Calculated properties

Task: estimate the r²SCAN+rVV10 with HSE06 band edges result for F-43m CdS(110) on P4mm PbTiO3(100).
Answer: valence offset (film less substrate) 0.64 eV and conduction offset (film less substrate) -0.11 eV

Task: estimate the r²SCAN+rVV10 with HSE06 band edges result for a gallium nitride (110) (F-43m)/ruthenium diantimonide (110) (Pnnm) heterostructure.
Answer: valence offset (film less substrate) -1.13 eV and conduction offset (film less substrate) 1.35 eV